* monoclinic BaSiO3 (#14): DFT-r2SCAN hole mass (along b) 7.9 m_e, hole mass (along c) 12 m_e
* triclinic PtH2Br4 (#2): r2SCAN+rVV10 hole mass (at 9° from [110]) 0.87 m_e, hole mass (at 26° from [1−10]) 2.1 m_e, hole mass (at 8° from the normal to the ab plane) 6.7 m_e